First-principles data

crystal, space group, method, result
monoclinic Sr2Pt2Bi3, C2/m, r²SCAN+rVV10, hyperbolic window width 0.00 eV; ⟨ε_2^inter⟩ (800–2500 nm) 34
tetragonal CuAgP2N4, I-4, DFT (r2SCAN), mean atomic volume 10.3 Å3/atom
Pd6Sn2P, P-62m, DFT (r2SCAN), electric field gradient V_zz at Sn 10.4 ×10²¹ V/m²; quadrupole asymmetry parameter for tin 0.00; electric field gradient V_zz at P -1.05 ×10²¹ V/m²; quadrupole asymmetry parameter for phosphorus 0.00
monoclinic TlCuPaSe4, P21/m, r²SCAN+rVV10, electric field gradient V_zz at Tl -9.00 ×10²¹ V/m²; quadrupole asymmetry parameter for thallium 0.28; electric field gradient V_zz at Cu -3.97 ×10²¹ V/m²; quadrupole asymmetry parameter for copper 0.59; unsigned quadrupole coupling constant (QCC) of Cu 21.1 MHz; position of the highest-frequency peak in the copper NQR spectrum 11.2 MHz